When ZnTe(001) with an YAs overlayer is calculated with r2SCAN with HSE06 band edges (remark: this method failed a lab check: a barrier's change between two contacts on one III–V crystal; this method failed a lab check: a barrier's change between two nitrides or other such compounds on Si or Ge), the n-type Schottky barrier is 0.97 eV and the p-type Schottky barrier is 0.99 eV.